DFT results

Ag2HgSiS3Te (Cm), -2% biaxial strain in the (010) plane
functional: DFT-HSE06
longest distance from Si to its first shell of neighbours: 2.129 Å
strain normal to the (010) plane: 2.412 %